Calculated properties

r²SCAN+rVV10 run on Tl3RhCl7 (Cm) finished: zz component of the Rh electric-field-gradient tensor in its principal axis system = 5.04 ×10²¹ V/m², (Vxx − Vyy)/Vzz at the Rh site = 0.70
hybrid DFT (HSE06) run on InGa2N3 (Cmc21) finished: theoretical E_gap = 2.16 eV
DFT (r2SCAN) run on BaSrAg2O4 (P4/mmm) finished: mass density = 6.64 g cm⁻³, energy above the lowest-energy combination of other phases = -2 meV atom⁻¹, cohesive energy per atom = 4.26 eV/atom, density of states at the Fermi energy = 0.15 per eV per atom
DFT (r2SCAN) run on melilite-type Dy2Be2GeO7 (remark: signs depend on the cell's orientation) finished: piezoelectric coefficient d14 = 3.3 pC/N, piezoelectric coefficient d36 = 2.0 pC/N
DFT (r2SCAN) run on HgZnS2 (Pmc21) finished: average volume per atom = 22.6 Å^3/atom
DFT (r2SCAN) run on Ba2HfGeO6 (P4/mmm) finished: direction-averaged hole mass mh (harmonic mean) = 1.419 m_e, median energy of optical transitions = 9.831 eV
BLYP run on V2MoFe (Fm-3m) finished: min. optical phonon freq. at Γ (imag. as negative) = 183.9 1/cm
DFT-LDA run on In4GaAlN6 (P3) finished: theoretical largest spacing between adjacent energy levels near the Fermi level = 0.426 eV, theoretical HOMO-LUMO gap = 0.426 eV
DFT (r2SCAN) run on Ti5Ir (P4/mmm) finished: intrinsic resistivity at 300 K = 65.3 μΩ-cm
r²SCAN+rVV10 run on MgHg2CdSe4 (I-42m) finished: bulk/shear modulus ratio = 3.78, longitudinal wave velocity = 3.35 km s⁻¹, speed of sound (transverse waves) = 1.48 km s⁻¹, mean sound velocity vm = 1.67 km s⁻¹, ΘD = 164 K, amorphous limit of the lattice thermal conductivity = 0.38 W/(m·K)
DFT (r2SCAN) run on Sc2PtSi3 (Fmmm) (remark: metallic, and in good metals electrons carry most of the heat) finished: bulk/shear modulus ratio = 1.88, longitudinal wave velocity = 5.96 km s⁻¹, speed of sound (transverse waves) = 3.32 km s⁻¹, mean sound velocity vm = 3.70 km s⁻¹, ΘD = 426 K, amorphous limit of the lattice thermal conductivity = 1.0 W/(m·K)
r²SCAN+rVV10 run on I41/amd Zr9S2(110)/Fm-3m Al(110) interface finished: work of separation W_sep = 3.52 J/m^2, shortest interatomic distance across the interface = 2.68 Å, interfacial contact potential = -0.656 eV
hybrid DFT (HSE06) run on Cu2InAlS4(101) surface (I-4), S-terminated, with Al beneath, from the bulk band edges finished: surface EA = 4.15 eV
DFT (r2SCAN) run on CrRh4Pt (Pmmm) finished: shear modulus G = 136 GPa, E-modulus = 345 GPa, Poisson's ratio = 0.27, mass density = 13.1 g cm⁻³, bulk modulus under hydrostatic loading = 248 GPa, elastic anisotropy (universal index) = 0.34
DFT (r2SCAN) run on Ir2ZnGe (P4/mmm) finished: bare conduction-electron plasma energy Ep = 4.94 eV, lowest bare plasma energy over all polarisations = 4.49 eV, energy of the lowest plasmon mode = 19.99 eV, solar absorptance at zero transmittance = 45 %, visible light transmission (VLT) through a 10 nm film = 26 %, hyperbolic spectral bandwidth Δ(ħω) = 0.00 eV
DFT (r2SCAN) run on Ba6AgAu5 (Immm) finished: Ba 5d PDOS at EF (states/eV/Ba atom) = 1.13, Ag 4d PDOS at EF (states/eV/Ag atom) = 0.036, Au 5d PDOS at EF (states/eV/Au atom) = 0.058